Calculations on BaNiSn (space group C2/m) with r2SCAN yield a density of states at the Fermi energy including spin-orbit interaction of 0.60 per eV per atom.

With r2SCAN, we obtain for PtAg$_{15}$ (space group P-6m2) a density of states at the Fermi energy including spin-orbit interaction of 0.29 per eV per atom.